First-principles data

Crystal, Symmetry, Functional, Remark, Result
InTe (indium monotelluride), P63/mmc, PBEsol+D3(BJ), -, unit cell volume (Z = 4) 261.7 Å³
K3In(IO3)6, P-1, r2SCAN, -, volume of the unit cell (Z = 1) 469.3 Å³
LuPd2Si, Pnma, PBE, -, volume of the conventional unit cell 275.7 Å³; number of formula units Z 4
SnSeTe, P-3m1, LDA, -, unit-cell volume (6 atoms) 156.8 Å³; volume per atom 26.13 Å³
ZrW2O8 (zirconium tungstate), C2/m, rVV10, doubtful, cell volume (Z = 2) 353.6 Å³
VNb2CN2, P3m1, r2SCAN, -, unit cell volume (6 atoms) 61.43 Å³
AlPSnS, P3m1, HSE06+D3, -, cell volume 98.99 Å³; number of atoms in the cell 4
Nb2VWAl2, C2/m, HSE12s+SOC, -, conventional cell volume 190.4 Å³; number of formula units Z 2
Ga4AlP3Sb2, Cm, r2SCAN, -, unit-cell volume 468.3 Å³; number of atoms in the cell 20
Cd2SeCl2, I-4m2, r2SCAN+D4, -, unit cell volume 277.4 Å³; number of atoms in the cell 10; volume per atom 27.74 Å³
HfIrIn5, P4/mmm, PBEsol, -, volume of the conventional unit cell (Z = 1) 149.2 Å³; volume per atom 21.32 Å³
Al5Si, P-62m, PBEsol, -, volume of the unit cell 95.15 Å³; number of atoms in the cell 6; volume per atom 15.86 Å³
CdHg2Te3, Cm, PET-OMAD-S (machine-learned potential), -, cell volume (24 atoms) 828.5 Å³
CsCl-type CaTl, -, PBEsol, -, volume of the conventional unit cell 55.64 Å³; number of atoms in the cell 2
TiCu, P-6m2, AM05, -, unit cell volume (Z = 1) 27.49 Å³
Fe2RhSi, F-43m, PBE, -, conventional cell volume (Z = 4) 195.0 Å³; volume per atom 12.19 Å³
LiScCdP2, P3m1, r2SCAN+rVV10, -, conventional cell volume (5 atoms) 92.15 Å³
YTlSeTe, P-6m2, r2SCAN+rVV10, -, cell volume 249.8 Å³; number of formula units Z 2; volume per atom 31.23 Å³
Ba2PdTl, P-3m1, r2SCAN, -, unit cell volume 147.8 Å³; number of formula units Z 1
YAgGe2Se4, Fmm2, r2SCAN, -, volume of the conventional unit cell (32 atoms) 759.4 Å³
BeZnHg4TeSe5, Cm, SevenNet-0 (machine-learned potential), -, cell volume 667.7 Å³; number of atoms in the cell 24; volume per atom 27.82 Å³
Fe2Co2N, P4/mmm, SevenNet-0 (machine-learned potential), -, cell volume (5 atoms) 51.29 Å³
alpha-ThSi2-type lanthanum disilicide, -, revPBE, -, volume of the conventional unit cell 265.6 Å³; number of formula units Z 4
CePtCd, P-62m, r2SCAN, -, unit cell volume 207.8 Å³; number of atoms in the cell 9